DFT results

With r²SCAN+rVV10, we obtain for Y5GeTe5 in C2/m, No. 12 a volume of the unit cell of 674.5 Å³ and a number of formula units Z of 2.
With r²SCAN+SOC, we obtain for AuRb in Pm-3m, No. 221 a volume of the unit cell (Z = 1) of 68.52 Å³.
With MACE-MPA-0 (machine-learned potential), we obtain for SnC in R3m, No. 160 a volume of the unit cell (hexagonal axes, Z = 21) of 677.8 Å³ and a volume per atom of 16.14 Å³.
With PBEsol, we obtain for NiAl2 in I4_1/amd, No. 141 a volume of the unit cell (Z = 4) of 166.8 Å³.
With r2SCAN, we obtain for β-Y2Si2O7 in C2/m a volume of the unit cell (22 atoms) of 286.8 Å³.
With PET-OMat-S (machine-learned potential), we obtain for Mn4HfP2 in P4_2/mnm, No. 136 a volume of the unit cell (14 atoms) of 172.1 Å³.
With RPBE, we obtain for Ti2NaCAs in P4mm, No. 99 a volume of the unit cell of 102.2 Å³ and a number of formula units Z of 1.
Calculations on RbK2OCl in P4/mbm with PBEsol+D3(BJ) yield a volume of the unit cell of 257.9 Å³, a number of atoms in the cell of 10 and a volume per atom of 25.79 Å³.
With r²SCAN+rVV10, we obtain for SnAlCuS4 in Imma, No. 74 a volume of the unit cell of 525.0 Å³ and a number of formula units Z of 4.
With BEEF-vdW, we obtain for ScNi in Cmcm, No. 63 a volume of the unit cell (8 atoms) of 133.6 Å³.
With r2SCAN, we obtain for CuVBr2F in P2/m, No. 10 a volume of the unit cell (Z = 1) of 102.3 Å³ and a volume per atom of 20.45 Å³.
With PET-OMat-S (machine-learned potential), we obtain for In5Sb3S3 in Pmm2, No. 25 a volume of the unit cell (11 atoms) of 381.0 Å³ and a volume per atom of 34.64 Å³.
With r²SCAN+rVV10, we obtain for KSc2ZrO2N2 in R-3m a volume of the unit cell (hexagonal axes) of 301.4 Å³, a number of atoms in the cell of 24 and a volume per atom of 12.56 Å³.
With r²SCAN+D3(BJ)-ATM+SOC, we obtain for TiWSi2 in Imm2, No. 44 a volume of the unit cell of 115.7 Å³ and a number of atoms in the cell of 8.
Calculations on AlPt7 in Fm-3m, No. 225 with LDA yield a volume of the unit cell of 468.6 Å³ and a number of formula units Z of 4.
With PBEsol, we obtain for Al4Ni2CoW in P4/mmm, No. 123 a volume of the unit cell of 100.7 Å³, a number of formula units Z of 1 and a volume per atom of 12.59 Å³.
Calculations on Al3SbTe3 in Pmn2_1, No. 31 with r²SCAN+rVV10 yield a volume of the unit cell (Z = 2) of 432.7 Å³.
With r²SCAN+rVV10, we obtain for PtSn2SeS5 in Cm, No. 8 a volume of the unit cell (18 atoms) of 407.9 Å³.
Calculations on B2 RbBr with r²SCAN+rVV10 yield a volume of the unit cell of 67.72 Å³ and a number of atoms in the cell of 2.
Calculations on Pd6YAs4 in P-6m2, No. 187 with r2SCAN yield a volume of the unit cell of 186.2 Å³, a number of atoms in the cell of 11 and a volume per atom of 16.93 Å³.
With r²SCAN+rVV10, we obtain for TlMgVO4 in Pnma a volume of the unit cell (Z = 4) of 385.6 Å³.
With vdW-DF3-opt2, we obtain for CaAuCsTe2 in Cmme, No. 67 a volume of the unit cell (Z = 4) of 762.2 Å³.
Calculations on Pb3Hg5S6Se2 in P3m1 with SG4 yield a volume of the unit cell (16 atoms) of 467.6 Å³.
Calculations on Ni3Co3W2 in R32, No. 155 with EAM (force field) yield a volume of the unit cell (hexagonal axes, 24 atoms) of 301.6 Å³.
With r2SCAN, we obtain for NiCoSi in Pnma, No. 62 a volume of the unit cell (Z = 4) of 127.6 Å³.
Calculations on MoGa6 in Fm-3m with HSE06 yield a volume of the unit cell (Z = 4) of 473.8 Å³.
Calculations on Bi2TlO2Cl5 in C222_1, No. 20 with HSE06+D3 yield a volume of the unit cell (Z = 4) of 876.4 Å³ and a volume per atom of 21.91 Å³.
With r²SCAN+U, we obtain for TaNaO3 in C2/m, No. 12 a volume of the unit cell of 554.8 Å³, a number of atoms in the cell of 40 and a volume per atom of 13.87 Å³.
With r2SCAN, we obtain for AgPtTa3W3 in Pmmm, No. 47 a volume of the unit cell of 132.8 Å³, a number of atoms in the cell of 8 and a volume per atom of 16.61 Å³.
Calculations on SnAl2Si3O11 in P1, No. 1 with SCAN+rVV10 yield a volume of the unit cell (17 atoms) of 223.8 Å³.
With r2SCAN, we obtain for KNa2ZrF8 in P2/m a volume of the unit cell (Z = 1) of 185.9 Å³ and a volume per atom of 15.49 Å³.
With r2SCAN, we obtain for Os2IrTe6 in Pnma, No. 62 a volume of the unit cell (Z = 4) of 860.0 Å³.